Calculated properties

- K2H2Po in C2/c: r2SCAN+rVV10 magnitude of the H quadrupole coupling constant 0.212 MHz, highest zero-field quadrupole resonance frequency of the H nuclei 0.159 MHz, Po-site V_zz -1.91 ×10²¹ V/m², η of the EFG at Po 0.16
- Cl4 Li1 Mn1 Rb1 in P2_1/m, monoclinic: r2SCAN+U+rVV10 magnitude of the Li quadrupole coupling constant 0.042 MHz, highest zero-field quadrupole resonance frequency of the Li nuclei 0.023 MHz, Mn-site V_zz -5.35 ×10²¹ V/m², η of the EFG at Mn 0.18, magnitude of the Mn quadrupole coupling constant 42.7 MHz, highest zero-field quadrupole resonance frequency of the Mn nuclei 12.7 MHz
- Ir1 Ni1 O6 Pt1 in P-31c, trigonal: r2SCAN+U magnitude of the O quadrupole coupling constant 6.03 MHz, highest zero-field quadrupole resonance frequency of the O nuclei 1.76 MHz
- Ba1 Pd1 Pt1 in Imma, orthorhombic: r²SCAN magnitude of the Pd quadrupole coupling constant 228 MHz, highest zero-field quadrupole resonance frequency of the Pd nuclei 68.3 MHz